## Cr3SBr7 [P3m1, trigonal]
r2SCAN+U+rVV10 results
electron effective mass: 1.30 m_e

## Pd15AgBi4 [P4/mmm, tetragonal]
DFT (r2SCAN) results
intensity reflection coefficient at 450 nm: 64 %
intensity reflection coefficient at 550 nm: 67 %
intensity reflection coefficient at 633 nm: 67 %
intensity reflection coefficient at 650 nm: 67 %

## SrCa2Se3 [P-3m1], La on Ca's site, in the growth that favours it most
r2SCAN+rVV10 with HSE06 band edges results
formation energy (charge +1, Fermi level at VBM): -2.23 eV
formation energy (charge 0, Fermi level at VBM): 0.67 eV

## K2Se [Fdd2]
hybrid DFT (HSE06) results
calculated energy gap: 2.79 eV

## defect chalcopyrite zinc selenogallate [I-4, tetragonal]
vdW-DF3-opt2 results
a-axis lattice constant: 5.543 Å
lattice parameter c: 10.945 Å
lab value: a = 5.496, c = 10.99 Å (defect chalcopyrite, 298 K, structure assignment uncertain)

## C12H14N2NiO4 [C2/c, monoclinic]
r2SCAN+rVV10 results
Pugh ratio (K/G): 3.87
longitudinal elastic wave velocity (vl): 5.50 km/s
speed of sound (transverse waves): 2.41 km/s
mean acoustic wave velocity: 2.72 km/s
Debye temperature: 385 K
amorphous limit of the lattice thermal conductivity: 1.3 W/m·K

## La2GaAs [Cmcm, orthorhombic]
DFT (r2SCAN) results
E_f: -1.25 eV/atom

## SrPo [Fm-3m]
HSE06 + SOC results
intrinsic Seebeck coefficient at 900 K: -121 uV/K

## Li2CrTiO4 [Pnma]
r2SCAN+U results
number of electrons in occupied 3d states per Cr atom: 4.2
occupied Cr 3d band center relative to the valence band maximum: -4.00 eV
number of electrons in occupied 3d states per Ti atom: 2.2
occupied Ti 3d band center relative to the valence band maximum: -3.82 eV
number of electrons in occupied 2p states per O atom: 5.1
occupied O 2p band center relative to the valence band maximum: -5.26 eV

## VSn4S10 [P-3m1]
rev-vdW-DF2 results
a-axis lattice constant: 3.622 Å
lattice parameter c: 28.89 Å
theoretical density: 4.283 g/cm3
mean nearest-neighbour (NN) spacing: 2.550 Å

## Ti6Ni7Ga16 [Fm-3m, cubic], temperature: 1200
PET-MAD corrected by r2SCAN, by classical dynamics at 300 K results
linear thermal expansion coefficient at 300 K from molecular dynamics with a DFT-corrected potential: 14.6 ×10⁻⁶ K⁻¹

## Sr2SnSbP [P2_1/m, monoclinic]
r2SCAN + SOC results
remark: The undoped crystal's own electrons and holes change the coefficient by 10 μV/K or more up to 10¹⁸ per cm³ at 600 K and up to 10¹⁹ at 900 K, and the second set's often at heavier doping and lower temperature too. Those values, of which some even have their sign reversed, hang on the gap, and on giving electrons and holes the same relaxation time. r2SCAN usually makes a gap too narrow. HSE06 gives these bands a gap of 0.83 eV
600 K conductivity-to-relaxation-time ratio (undoped): 0.016 ×10¹⁸ per Ω m s
900 K conductivity-to-relaxation-time ratio (undoped): 0.20 ×10¹⁸ per Ω m s

## Hf10Ga6C [P-31m, trigonal]
DFT (r2SCAN) results
ħω_p: 2.44 eV
rms band velocity at the Fermi level: 2.64 ×10⁵ m/s
interconnect figure of merit ρλ: 24.4 ×10⁻¹⁶ Ω m²
smallest principal plasma frequency: 1.94 eV
maximum plasma energy ħω_p: 3.20 eV
ρ0λ along the best axis: 14.7 ×10⁻¹⁶ Ω m²

## BaMg2Ag2Ga2 [R-3m, rhombohedral]
optPBE-vdW results
remark: doubtful: it includes the strain energy of another functional's geometry
E_f: -0.29 eV/atom

## chromium tetraboride [Immm, orthorhombic]
DFT (r2SCAN) results
interband contribution to ε2 at 0.5 eV: 39
interband contribution to ε2 at 0.75 eV: 21
interband contribution to ε2 at 1 eV: 15
interband contribution to ε2 at 1.25 eV: 11
interband contribution to ε2 at 1.5 eV: 12
interband contribution to ε2 at 2 eV: 17

## Zn6GaAl5 [Cmmm, orthorhombic]
DFT (r2SCAN) results
ħω_p: 10.36 eV
rms band velocity at the Fermi level: 14.5 ×10⁵ m/s
interconnect figure of merit ρλ: 7.07 ×10⁻¹⁶ Ω m²
smallest principal plasma frequency: 9.86 eV
maximum plasma energy ħω_p: 10.96 eV
ρ0λ along the best axis: 6.30 ×10⁻¹⁶ Ω m²